Zn2Ge2AsP3 (#5) | r²SCAN | strongest Raman line: 254 cm-1 | strongest Raman line percent of area: 23 | strongest Raman line efficiency: 2300 ×10⁻⁹ per cm per sr | total Raman efficiency: 10000 ×10⁻⁹ per cm per sr | mean electronic permittivity: 11.15